DFT results

compound  symmetry  method  remark  formation energy per atom [eV atom⁻¹]
MoTiSi2  Immm  HSE06 hybrid DFT  doubtful: it includes the strain energy of another functional's geometry  -0.37
PdScMg2  F-43m  r²SCAN+SOC  -  -0.41